Simulation summary

La₂CdCl₈ (space group C2/m) by r2SCAN+rVV10 -> electron effective mass 29.00 mₑ